MACE-MPA-0 (machine-learned potential) predicts that perovskite potassium nickel trifluoride has a cell volume V of 67.41 Å³, a number of atoms in the cell of 5 and a volume per atom of 13.48 Å³. PET-OMAD-S (machine-learned potential) predicts that CaLa2CSn [P4/mmm, No. 123] has a cell volume V of 132.2 Å³, a number of atoms in the cell of 5 and a volume per atom of 26.44 Å³. HSE06 hybrid DFT predicts that ZnCd3S2Se2 [R3m, No. 160] has a cell volume V (hexagonal axes) of 494.3 Å³ and a number of atoms in the cell of 24. PET-OMAD-S (machine-learned potential) predicts that intermetallic ZrVW [Imma, No. 74] has a cell volume V (Z = 4) of 204.5 Å³. DFT (PBEsol) gives intermetallic Mn2FePt9 [P-3m1, No. 164] a cell volume V of 173.7 Å³ and a number of formula units Z of 1. r2SCAN meta-GGA gives Na2PtH4 [I4/mmm] a cell volume V (Z = 2) of 179.0 Å³ and a volume per atom of 12.78 Å³. DFT (PBEsol) predicts that Mo3Ir [Pm-3n] has a cell volume V of 120.7 Å³, a number of atoms in the cell of 8 and a volume per atom of 15.09 Å³. PET-OMAD-S (machine-learned potential) gives tungsten cobalt silicide (WCoSi) [Amm2, No. 38] a cell volume V of 288.9 Å³, a number of atoms in the cell of 24 and a volume per atom of 12.04 Å³. revTPSS predicts that cubic perovskite KMnF3 [Pm-3m] has a cell volume V of 74.35 Å³, a number of formula units Z of 1 and a volume per atom of 14.87 Å³. DFT (PBEsol) predicts that intermetallic Li2ThBi2 [P-3m1, No. 164] has a cell volume V (5 atoms) of 138.1 Å³. SCAN+rVV10 gives AuS2Br [C2221] a cell volume V of 412.5 Å³ and a number of formula units Z of 4. DFT (PBEsol) predicts that Ni3Pt5Si8Ge8 [I4/mmm] has a cell volume V (Z = 2) of 764.8 Å³. EAM (force field) predicts that L12-ordered Au3Cu has a cell volume V of 62.84 Å³ and a number of formula units Z of 1. r2SCAN+rVV10 predicts that beryllium bismuth phosphide (Be3Bi2P4) [P1, No. 1] has a cell volume V (72 atoms) of 1446 Å³. AM05 gives intermetallic HfTa2Al4 [I4/mmm, No. 139] a cell volume V of 238.5 Å³ and a number of formula units Z of 2. r2SCAN+U predicts that LiGd2FeO6 [R-3] has a cell volume V (hexagonal axes) of 317.4 Å³ and a number of atoms in the cell of 30. r2SCAN meta-GGA gives marcasite-type RuAs2 [Pnnm] a cell volume V of 101.2 Å³, a number of atoms in the cell of 6 and a volume per atom of 16.87 Å³. DFT (PBEsol) predicts that indium(III) phosphate [I4_1/amd, No. 141] has a cell volume V (Z = 4) of 265.7 Å³. DFT (PBEsol) gives intermetallic Ba3Ca [Pm-3m, No. 221] a cell volume V of 216.7 Å³, a number of atoms in the cell of 4 and a volume per atom of 54.18 Å³. r2SCAN meta-GGA gives intermetallic Co5Au [P4/nmm, No. 129] a cell volume V (12 atoms) of 145.3 Å³ and a volume per atom of 12.11 Å³. DFT (PBEsol) predicts that P2O3 [P42/mcm] has a cell volume V (Z = 2) of 107.4 Å³. r2SCAN meta-GGA predicts that CsCu2P4 [I4/mmm] has a cell volume V of 274.7 Å³ and a number of atoms in the cell of 14. DFT (PBEsol) gives ScGe2BiO6 [Amm2, No. 38] a cell volume V of 288.1 Å³ and a number of formula units Z of 2. r2SCAN+rVV10 predicts that LiBiCl4 [P-1] has a cell volume V of 291.2 Å³ and a number of formula units Z of 2.